DFT results

Cr4Zn2CN in P-3m1; PBEsol+DMFT; electronic heat capacity coefficient: 23.232 mJ/(mol K²)
Ti2MnPd9 in P4/mmm; r²SCAN; hull distance: 0.0 meV atom⁻¹; E_coh per atom: 4.70 eV per atom; density of states at the Fermi energy: 0.42 per eV per atom; unrenormalized Sommerfeld coefficient γ0: 11.9 mJ/(mol K²); density ρ: 10.36 g/cm3
perovskite SmRhO3; r²SCAN; vib. entropy (50 K): 6.5 J/(mol K); vib. entropy (100 K): 25.5 J/(mol K); vib. entropy (200 K): 66.0 J/(mol K); vib. entropy (298 K): 101.5 J/(mol K); vib. entropy (600 K): 177.5 J/(mol K); vib. entropy (1000 K): 238.5 J/(mol K)
Zr2FeNi in Amm2; r²SCAN; hull distance: 129 meV atom⁻¹; E_coh per atom: 5.35 eV per atom; density of states at the Fermi energy: 0.97 per eV per atom; unrenormalized Sommerfeld coefficient γ0: 9.12 mJ/(mol K²); density ρ: 7.24 g/cm3
YRh2Al10 in Cmcm; r²SCAN; hull distance: 0.0 meV atom⁻¹; E_coh per atom: 4.53 eV per atom; density of states at the Fermi energy: 0.29 per eV per atom; unrenormalized Sommerfeld coefficient γ0: 9.0 mJ/(mol K²); density ρ: 4.50 g/cm3
Y4Au2O in P21/m; r²SCAN; hull distance: 60 meV atom⁻¹; E_coh per atom: 5.19 eV per atom; density of states at the Fermi energy: 0.92 per eV per atom; unrenormalized Sommerfeld coefficient γ0: 15.26 mJ/(mol K²); density ρ: 7.41 g/cm3; formation energy with SOC: -1.481 eV per atom
YTaCo in P4/nmm; r²SCAN; hull distance: 45 meV atom⁻¹; E_coh per atom: 5.69 eV per atom; density of states at the Fermi energy: 0.82 per eV per atom; unrenormalized Sommerfeld coefficient γ0: 5.76 mJ/(mol K²); density ρ: 9.19 g/cm3; formation energy with SOC: -0.099 eV per atom
Hf7ZrO16 in P-1; first-order quasi-harmonic phonons in HSE06 (with r2SCAN's k-mesh correction); Reuss bound on the bulk modulus at 300 K calculated with the HSE06 hybrid functional: 210.2 GPa; mean linear thermal expansion coefficient from 300 to 1000 K calculated with HSE06: 6.8 10⁻⁶/K; orientationally averaged CLTE at T = 300 K calculated with HSE06: 5.7 10⁻⁶/K; average Grüneisen parameter at 300 K (HSE06): 1.33; constant-pressure heat capacity Cp at 300 K (HSE06): 456 J/(mol K); HSE06 thermal pressure coefficient at 300 K: 3.58 MPa/K